{"formula": "Li3PrBi2", "sg": "P-3m1", "xc": "DFT-r2SCAN", "elastic modulus c11 [GPa]": 87.4, "elastic modulus c12 [GPa]": 15.4, "elastic modulus c13 [GPa]": 18.2, "elastic modulus c33 [GPa]": 80.9, "elastic modulus c44 [GPa]": 31.2, "elastic modulus c14 [GPa]": -15.5}
{"formula": "BeTe", "sg": "P42/mnm", "case": "(100) surface", "xc": "r2SCAN+rVV10", "surface energy [J/m²]": 0.4}
{"formula": "La2ZnRhO6", "sg": "P21/c", "xc": "DFT-HSE06", "smallest eigenvalue of the electron effective-mass tensor [m0]": 1.3, "electron effective mass along the heaviest direction [m0]": 8.5, "electron density-of-states effective mass [m0]": 1.7, "CB effective density of states at 300 K [cm⁻³]": 5.4e+19, "hole effective mass [m0]": 4.0, "smallest eigenvalue of the hole effective mass tensor [m0]": 2.8}
{"formula": "BeZn2SeTeS", "sg": "Cm", "xc": "DFT-HSE06", "calculated bandgap [eV]": 2.4}
{"formula": "Ca2RhPd3Ge4", "sg": "P-4m2", "case": "neutral V_Pd (4-fold site), 40-atom supercell, referenced to the pure elements", "xc": "DFT-HSE06", "remark": "doubtful: it includes the strain energy of another functional's geometry", "formation energy E_f [eV]": 1.9}
{"formula": "In3AsSe6", "sg": "P-1", "case": "V_Se, 2i position, fractional coordinates 0.26, 0.95, 0.09", "xc": "r2SCAN+rVV10 with HSE06 band edges", "remark": "further charges may be stable", "charge-state transition level (2+/0) referenced to the VBM [eV]": 0.81, "charge-state transition level (2+/0) under the CBM [eV]": 0.60}
{"formula": "CuMn2InS4", "sg": "I-42m", "case": "constrained to the CuMn2InSe4 lattice", "xc": "DFT (LDA)", "calculated bandgap [eV]": 0.6}
{"formula": "C16H21NOTi", "sg": "P-1", "xc": "r2SCAN+rVV10 shifted to the HSE06 gap", "n(589 nm) at 11° from c": 1.72, "index of refraction at 589 nm along a principal axis tilted 31° from b": 1.88, "RI at 589 nm (vibration direction 45° from a)": 2.00}